Computed values

Q: What does r2SCAN+SOC give for Ca2MnPd9 [P4/mmm, No. 123]?
A: The magnetocrystalline anisotropy (MCA) is -0.12 meV per magnetic atom and the magnetization due to electron spin is 0.31 T.

Q: What does r2SCAN+SOC give for Y3MgCo8 [R3m]?
A: The magnetocrystalline anisotropy (MCA) is 0.074 meV per magnetic atom, the dimensionless magnetic hardness (κ) is 1.27, the theoretical (BH)_max is 82 kJ/m³ and the magnetization due to electron spin is 0.64 T.